First-principles data

## Ti2NbIn (Cmmm)
r²SCAN results
unit cell volume (Z = 2): 146.5 Å³
volume per atom: 18.31 Å³

## AlMn₈Zr₃ (Cm, monoclinic)
GGA-PBE results
unit cell volume (Z = 2): 333.4 Å³

## Mo₅W₂Ta (I4/mmm, tetragonal)
HISS results
unit cell volume: 251.3 Å³
number of atoms in the cell: 16

## In3P2As (Imm2)
r²SCAN results
unit cell volume: 319.4 Å³
number of atoms in the cell: 12

## TaAu₃Se₂S₂ (Cmm2, orthorhombic)
r²SCAN results
unit cell volume: 431.8 Å³
number of formula units Z: 2
volume per atom: 26.99 Å³

## CoW₄Ta₅ (P4/mmm, tetragonal)
SevenNet-l3i5 (machine-learned potential) results
unit cell volume: 165.2 Å³
number of atoms in the cell: 10

## LaB₆ (Pm3̄m, cubic)
PBE+D3 results
unit cell volume: 70.14 Å³
number of formula units Z: 1
volume per atom: 10.02 Å³

## YInSc₂N₄ (Cmmm, orthorhombic)
AM05 results
unit cell volume: 197.8 Å³
number of formula units Z: 2

## Zr₂In₂PbS₄ (P3̄m1, trigonal)
r2SCAN+rVV10 results
unit cell volume (9 atoms): 221.1 Å³

## Cu₃Ac₃Sb₄ (I4̄3d, cubic)
r2SCAN+rVV10 results
unit cell volume (Z = 4): 1030 Å³
volume per atom: 25.75 Å³

## MnGe₃Te₄ (R3̄m, rhombohedral)
MACE-MPA-0 (machine-learned potential) results
unit cell volume (hexagonal axes): 637.1 Å³
number of formula units Z: 3

## CdZn₂BeSe₄ (P4̄2m, tetragonal)
GGA-PBEsol results
unit cell volume: 177.3 Å³
number of atoms in the cell: 8

## Si₃Ge₂Sn (P3m1, trigonal)
GGA-PBE results
unit cell volume (Z = 2): 288.1 Å³
volume per atom: 24.01 Å³

## Cr4VN3 (P63/mmc)
r²SCAN results
remark: doubtful
unit cell volume: 168.6 Å³
number of atoms in the cell: 16
volume per atom: 10.53 Å³

## B₄AsP₃ (P6₃mc, hexagonal)
GGA-PBEsol results
unit cell volume: 192.5 Å³
number of atoms in the cell: 16
volume per atom: 12.03 Å³

## 4H-SnSe2 (P63mc)
rev-vdW-DF2 results
unit cell volume (Z = 2): 157.5 Å³
volume per atom: 26.25 Å³